First-principles data

Within r²SCAN+rVV10, monoclinic Sr2B2O5(101)/orthorhombic ScAlO3(001) is found to have a work of separation (WoS) of 1.24 J/m2, a minimum atom–atom distance between film and substrate of 1.49 Å and an interface dipole (ID) of -4.10 eV.

Within r²SCAN+rVV10, body-centered cubic Li(110)/cubic Mo3Si(110), lattice match 4 is found to have a work of separation (WoS) of 2.37 J/m2, a minimum atom–atom distance between film and substrate of 2.59 Å and a contact potential difference Φ(Li) − Φ(Mo3Si) of -0.625 eV.

Within r²SCAN+rVV10, I4/mmm Bi2O2Te(112) on P42/nmc ZrO2(001) is found to have a work of separation (WoS) of 0.566 J/m2 and a minimum atom–atom distance between film and substrate of 2.32 Å.

Within r²SCAN+rVV10, cubic Ir(111)/hexagonal WS2(0001) (remark: this method failed a lab check: work of separation) is found to have a work of separation (WoS) of 1.12 J/m2.

Within r²SCAN+rVV10, anosovite-type Ta3N5(110)/orthorhombic AlGaN2(100) [wurtzite (11-20)] is found to have a work of separation (WoS) of 2.01 J/m2, a minimum atom–atom distance between film and substrate of 1.86 Å and an interface dipole (ID) of -0.27 eV.

Within r²SCAN+rVV10, Ru(0001) on OsO2(110) (rutile structure) (remark: this method failed its lab check) is found to have an interfacial cleavage energy of 2.79 J/m2, a work of adhesion (lesser of the work of separation and twice the metal surface energy) of 2.79 J/m2 and a θc of 98 degrees.

Within r²SCAN+rVV10, cubic Laves phase NdPt2(100)/fcc Cu(100), lattice match 2 is found to have a work of separation (WoS) of 2.86 J/m2, a minimum atom–atom distance between film and substrate of 2.48 Å and a contact potential difference Φ(NdPt2) − Φ(Cu) of -0.221 eV.

Within r²SCAN+rVV10, orthorhombic AlInN2(100) [wurtzite (11-20)]/cuprite Cu2O(111) is found to have a work of separation (WoS) of 2.01 J/m2, a minimum atom–atom distance between film and substrate of 1.77 Å and an interface dipole (ID) of 0.586 eV.